With DFT-r2SCAN, we obtain for Cu4AlGaS6 [Cm] (+2.4% biaxial strain in the (001) plane, other dimensions held) a near-Fermi-level density of states (DOS, window half-width ≈ 0.4 eV) of 0.552 states/eV per atom, an E_strained − E_unstrained of 12.32 meV/atom and a mean in-plane normal stress in the tension-positive convention of 4.286 GPa.
With DFT (LDA), we obtain for substitutional Si on the Ga site (SiGa) (site 2 of 3) in orthorhombic Ga₄Pd₃PtBa₂ [C222, no. 21] (1 out of 12) a near-Fermi-level density of states (DOS, window half-width ≈ 0.4 eV) of 0.520 states/eV per atom.
Calculations on triclinic MoCrTa₄Ti₄ [P1̄, no. 2] with DFT-r2SCAN yield a near-Fermi-level density of states (DOS, window half-width ≈ 0.4 eV) of 1.194 states/eV per atom, a maximum zone-centre vibrational frequency of the computational cell of 262.6 1/cm and a formation energy referenced to the C2/m phases of Ti₂Ta₂Mo and Ti₂Ta₂Cr of 5.767 meV/atom.
Calculations on monoclinic WTa₃B₄ [Cm, no. 8] (ordered, space group Cm) with DFT-PBEsol yield a near-Fermi-level density of states (DOS, window half-width ≈ 0.4 eV) of 0.280 states/eV per atom.